Calculated properties

formula  space group  system  measured  method  remark  result
TeI  C2/m  -  TeI (α, P-1): optical gap = 1.32 eV (single crystal, 300 K, allowed transition, optical absorption)  r2SCAN+D4  -  computed band gap 0.99 eV
RhMg  Pm-3m  on the lattice of RhAl  -  DFT (PBE)  doubtful  density of states within about 0.2 eV of the Fermi level 0.566 states/eV per atom; mean Fermi velocity 6.417 10⁵ m/s